lanthanum pyrosilicate (La2Si2O7) (P21/m) by DFT (r2SCAN) => theoretical density 4.55 g/cm3, decomposition energy (negative if stable) 23 meV atom⁻¹, cohesive energy 6.84 eV/atom; vs experimental value: La2Si2O7 (type G (pseudo-orthorhombic, P21/n), P21/c): density = 4.61 g/cm³ (powder, 293 K, pycnometer)
ZrMo2S8 (P-3m1) by r²SCAN+D3(BJ) => theoretical density 3.237 g/cm3, mean nearest-neighbour distance 2.199 angstrom, a-axis lattice constant 7.217 angstrom, c 6.136 angstrom, average distance from the S site to its first coordination shell 2.182 angstrom
WPtNi2 (I-4m2) by DFT (r2SCAN) => theoretical density 16.03 g/cm3, mean nearest-neighbour distance 2.583 angstrom, a-axis lattice constant 3.652 angstrom, c 7.707 angstrom, ⟨d⟩ from the Pt site to its 12 NNs 2.631 angstrom
Cs2Rb2(BF4)2Te (R-3m) by DFT (r2SCAN) => theoretical density 2.94 g/cm3, decomposition energy (negative if stable) 55 meV atom⁻¹, cohesive energy 4.44 eV/atom
TiWN3 (P2/m) by DFT (r2SCAN) => theoretical density 8.92 g/cm3, cohesive energy 6.41 eV/atom, DOS(E_F) 0.07 per eV per atom
Pt3S2 (R-3m) by r²SCAN+rVV10 => theoretical density 12.60 g/cm3, decomposition energy (negative if stable) 138 meV atom⁻¹, cohesive energy 5.18 eV/atom, DOS(E_F) 0.24 per eV per atom
Al2SnSe4 (Cccm) by r²SCAN+rVV10 => theoretical density 4.56 g/cm3
Cu3Hf3S8 (R-3m) by DFT (r2SCAN) => theoretical density 6.00 g/cm3
BGGSe (BaGa2GeSe6) (P1) by r²SCAN+rVV10 => theoretical density 5.14 g/cm3, decomposition energy (negative if stable) -7 meV atom⁻¹, cohesive energy 3.83 eV/atom; vs experimental value: BaGa2GeSe6 (trigonal, R3): density = 5.201 g/cm³ (X-ray density)
Sc2Fe3Co (R-3m) by DFT (r2SCAN) => theoretical density 6.05 g/cm3, decomposition energy (negative if stable) -19 meV atom⁻¹, cohesive energy 4.71 eV/atom, DOS(E_F) 0.32 per eV per atom
Cu3MgCo8O16 (C222) by r²SCAN+U => theoretical density 6.02 g/cm3, decomposition energy (negative if stable) 4 meV atom⁻¹
DySnO3Cl (C2/m) by r²SCAN+rVV10 => theoretical density 6.35 g/cm3, decomposition energy (negative if stable) 48 meV atom⁻¹
Rb4AsBr3 (P21) by r²SCAN+rVV10 => theoretical density 3.54 g/cm3, decomposition energy (negative if stable) 20 meV atom⁻¹, cohesive energy 2.97 eV/atom
S68Sb24Ge8 glass by r²SCAN+rVV10 (remark: a learned potential made the glass) => mass per unit volume 3.47 g/cm3
SrO2 (I4/mmm), no spin by r²SCAN+rVV10 => theoretical density 4.83 g/cm3, cohesive energy 4.71 eV/atom; vs experimental value: SrO2 (tetragonal, I4/mmm): density = 4.71 g/cm³ (X-ray density)
ScTa3Ru4 (Pmmm) by DFT (r2SCAN) => theoretical density 13 g/cm3
Se55Ge25Sb14Ga6 glass by r²SCAN+rVV10 (remark: a learned potential made the glass) => mass per unit volume 4.87 g/cm3
caesium cyanate (CsOCN) (Ima2) by DFT (r2SCAN) => theoretical density 3.40 g/cm3, decomposition energy (negative if stable) 13 meV atom⁻¹, cohesive energy 5.07 eV/atom
FeCo5Si2 (P4/mmm) by DFT (r2SCAN) => theoretical density 7.87 g/cm3, decomposition energy (negative if stable) -6 meV atom⁻¹, cohesive energy 5.02 eV/atom, DOS(E_F) 0.38 per eV per atom
HfO2-SiO2 glass (37 mol% SiO2, balance HfO2) by r²SCAN+rVV10 (remark: a learned potential made the glass) => density (d) 6.676 g/cm3, Young's modulus E 110.186 GPa, average cation coordination number 5.400, average bond length d_avg 1.971 angstrom, energy of formation from the elements -3.401 eV/atom
Al20Ni80 glass by DFT (r2SCAN) (remark: a learned potential made the glass; some cells are partly ordered) => mass per unit volume 7.77 g/cm3
BiSb (R3m) by rev-vdW-DF2 => theoretical density 8.17 g/cm3, DOS(E_F) 0.04 per eV per atom; vs experimental value: BiSb (R-3m): density = 8.392 g/cm³ (284.15 K, specific gravity of Bi-Sb alloy)
amorphous Si82La11Mg7 oxynitride with 26% N by a learned potential => mass per unit volume 3.042 g/cm3, number density 74.130 atoms/nm³, average cation coordination number 4.348
oxygen (O) (Cmcm) by rev-vdW-DF2 => theoretical density 2.185 g/cm3, mean nearest-neighbour distance 1.232 angstrom, a-axis lattice constant 4.078 angstrom, lattice constant b 7.848 angstrom, c 3.039 angstrom, average distance from the O site to its first coordination shell 1.232 angstrom; vs experimental value: O2 (γ, Pm-3n): density = 1.34 g/cm³ (crystallographic)